formula  space group  theory  remark  highest Γ-point phonon frequency [cm^-1]
DyPtAs  P63/mmc  r2SCAN meta-GGA  without LO-TO splitting  218
Cd3Hg2STe4  Imm2  GGA-PBEsol  without LO-TO splitting  229